Calculated properties

We ran r2SCAN+rVV10 on LiLaBi in P63/mmc (remark: the magnetic order is undecided) and found that its net magnetization is 0.15 Bohr magnetons per atom. We ran r2SCAN+rVV10 on PtSi4As2 in Cm, no. 8 and found that its net magnetization is 0.00 Bohr magnetons per atom. When Mn2CuB3O12 in C2, no. 5 is calculated with GGA-PBE, the net magnetization is 0.00 Bohr magnetons per atom. We ran r²SCAN on Ta4C3 in Pm-3m, no. 221 and found that its net magnetization is 0.00 Bohr magnetons per atom. We ran r²SCAN on Bi3NaO4Br2 in Amm2, no. 38 and found that its net magnetization is 0.00 Bohr magnetons per atom. We ran r²SCAN on TaYKCsO5 in P4/n, no. 85 and found that its net magnetization is 0.00 Bohr magnetons per atom. We ran r²SCAN on TiO2 (titania) in Cm, no. 8 and found that its net magnetization is 0.00 Bohr magnetons per atom. Experiment gives Mn2TiO4 (inverse spinel, Fd-3m) a saturation moment per atom of 0.071 μB (0 K). When Mn2TiO4 (manganese orthotitanate) in R3m, no. 160 is calculated with r2SCAN+U, the net magnetization is 0.00 Bohr magnetons per atom.